BiScO₄ (P2/c, #13) by DFT-HSE06 → theoretical Eg (direct) 2.61 eV